Calculated properties

formula	symmetry	functional	result
orthorhombic RhNi2Cr	Pmm2	DFT (r2SCAN)	net magnetization 0.00 Bohr magnetons per atom
tetragonal Ga3K2	I4/mmm	hybrid DFT (HSE06)	theoretical minimum direct band gap 0.88 eV
triclinic ordered Na0.5Li0.5InCl2	P1	r2SCAN+rVV10	cell volume per atom 25.7 Å3/atom
orthorhombic Bi2LuLiCs2	Ibam	r2SCAN+rVV10	energy spacing of the two uppermost valence bands 0.50 eV